Simulation summary

compound; space group; theory; result
Fe5 Gd3 O12; No. 230; r2SCAN+U; "unit-cell volume (160 atoms) 1944 Å³; volume per atom 12.15 Å³"
Al1 B8 Cd2 Ta1; No. 191; rev-vdW-DF2; "volume of the unit cell 126.5 Å³; number of atoms in the cell 12"
In1 O4 Sc2 Tl1; No. 8; SevenNet-l3i5+D3(BJ) (machine-learned potential); "volume of the conventional unit cell 282.5 Å³; number of formula units Z 2"
CuGeAsSe; Pca21; r2SCAN+rVV10; "unit cell volume 343.7 Å³; number of atoms in the cell 16"